Calculated properties

## trigonal Gd$_6$O(CO$_3$)$_6$(OH)$_4$ [P3]
PBEsol, at the ground state's structure results
estimated depth of the Ce³⁺ 5d level below the conduction band edge: 0.88 eV